[r2SCAN] AlTi2Ho [No. 166]: cell volume (hexagonal axes) = 2464 Å³, number of atoms in the cell = 120
[MACE-MPA-0 (machine-learned potential)] altaite (PbTe): unit cell volume (Z = 4) = 283.0 Å³, volume per atom = 35.37 Å³
[TM] Ti2S [No. 194]: unit cell volume = 94.95 Å³, number of formula units Z = 2, volume per atom = 15.82 Å³
[r2SCAN+rVV10] C24H24CuN6O8S2 [P-1]: unit cell volume = 581.1 Å³, number of formula units Z = 1